Simulation summary

GGA-PBEsol predicts that Ga4AlN5 in R3m has a unit cell volume (hexagonal axes) of 335.6 Å³ and a number of formula units Z of 3. r²SCAN predicts that Ag2ZnSn in I-4m2, No. 119 has a unit cell volume of 148.1 Å³ and a number of formula units Z of 2. PBE+U gives BaFeMn2O6 in C2/m, No. 12 a unit cell volume (40 atoms) of 487.2 Å³. MACE-MPA-0 (machine-learned potential) predicts that CsTlI2 in R3m has a cell volume (hexagonal axes) of 627.7 Å³, a number of atoms in the cell of 12 and a volume per atom of 52.31 Å³. GGA-PBE predicts that WC-type molybdenum monophosphide has a volume of the unit cell of 29.11 Å³, a number of formula units Z of 1 and a volume per atom of 14.55 Å³. rVV10 gives AsSCl in P-1, No. 2 a unit-cell volume (Z = 2) of 146.9 Å³. r²SCAN predicts that Ba2Mg4Si3GeO14 in Pm, No. 6 has a volume of the conventional unit cell of 343.1 Å³ and a number of formula units Z of 1. r²SCAN gives SrCaPb2O6 in R3, No. 146 a unit cell volume (hexagonal axes) of 453.9 Å³, a number of atoms in the cell of 30 and a volume per atom of 15.13 Å³. r2SCAN+D3(BJ)-ATM gives Zn2Al3InO8 in R-3m a unit cell volume (hexagonal axes) of 426.7 Å³ and a number of atoms in the cell of 42. GGA-PBEsol gives B20 PtAl in P213, No. 198 a conventional cell volume (8 atoms) of 115.4 Å³ and a volume per atom of 14.42 Å³. GGA-PBEsol gives InGaAsSb in Pmm2, No. 25 a volume of the conventional unit cell of 113.4 Å³ and a number of atoms in the cell of 4. PBEsol+D3(BJ) predicts that monteponite (cadmium monoxide) has a volume of the conventional unit cell (Z = 4) of 101.9 Å³. GGA-PBEsol predicts that Ru5Pt3Al8 in Pm-3m, No. 221 has a cell volume (Z = 1) of 214.0 Å³. vdW-DF3-opt2 predicts that GaSi5 in P-3m1, No. 164 has a cell volume (6 atoms) of 93.17 Å³. r²SCAN gives Mg2PtSn2 in P-1, No. 2 a volume of the unit cell (10 atoms) of 220.1 Å³. r²SCAN predicts that Sc3RhIn2GaGe2 in Amm2, No. 38 has a cell volume V (Z = 2) of 340.7 Å³ and a volume per atom of 18.93 Å³.